First-principles data

[r²SCAN] GeNi3Y4 (space group Pmm2): intraband plasma frequency = 2.91 eV, vF,rms = 3.05 ×10⁵ m/s, λ × ρ0 = 20.4 ×10⁻¹⁶ Ω m², minimum plasma frequency = 1.70 eV, maximum plasma frequency = 3.45 eV, resistivity × MFP along the best axis = 15.5 ×10⁻¹⁶ Ω m²
[r2SCAN+rVV10] Sr2Ag3AuSb4 (space group P-4m2): reflectance (λ = 450 nm) = 49 %, reflectance (λ = 550 nm) = 42 %, reflectance (λ = 633 nm) = 36 %, reflectance (λ = 650 nm) = 36 %
[r2SCAN shifted to the HSE06 gap] Na8CmSi6O18 (space group R-3m): static index of refraction (electronic only) = 1.67, clamped-ion dielectric permittivity ε(∞) = 2.80, index of refraction n for 589 nm light = 2.16, zero-frequency electronic birefringence Δn(0) = 0.049, birefringence at 589 nm = 0.557, direct optical absorption onset E_onset at 1 μm⁻¹ = 1.99 eV
[r2SCAN+rVV10] AsBa4BrS2 (space group P2/m): energy above the hull (EAH) = 34 meV/atom, E_coh per atom = 4.59 eV atom⁻¹, density = 4.57 g/cm^3